Computed values

Within DFT-r2SCAN, the 237Np Mössbauer spectrum of Tl2PbNp3O12 [C2/m] is found to have a mean isomer shift against NpAl2 of -73 mm/s.